Computed values

- Rb5KH6 [No. 12]: r2SCAN+rVV10 shifted to the HSE06 gap zero-frequency electronic refractive index 1.61, high-frequency dielectric constant ε∞ 2.60, refractive index at 589 nm 1.66, optical birefringence (λ → ∞) 0.000, birefringence Δn at 589 nm 0.000, Abbe number 17
- Na2Zn(OH)4 [No. 14]: r2SCAN shifted to the HSE06 gap zero-frequency electronic refractive index 1.55, high-frequency dielectric constant ε∞ 2.41, refractive index at 589 nm 1.57, optical birefringence (λ → ∞) 0.021, birefringence Δn at 589 nm 0.021, Abbe number 50
- Ba2ZnPN [No. 11]: r2SCAN+rVV10 shifted to the HSE06 gap zero-frequency electronic refractive index 2.75, high-frequency dielectric constant ε∞ 7.55, refractive index at 589 nm 3.48, optical birefringence (λ → ∞) 0.354, birefringence Δn at 589 nm 0.503, E_onset (direct absorption, α = 1/μm) 1.77 eV
- NaBiMgBr6 [P-31c]: r2SCAN+rVV10 shifted to the HSE06 gap zero-frequency electronic refractive index 2.03, high-frequency dielectric constant ε∞ 4.11, refractive index at 589 nm 2.11, optical birefringence (λ → ∞) 0.056, birefringence Δn at 589 nm 0.066, Abbe number 17